Simulation summary

Calculations on Nb1 O7 Sc2 V1 (space group Cm) with SOGGA (remark: another spin order may be lower) yield a total spin moment of 2.00 μB per formula unit.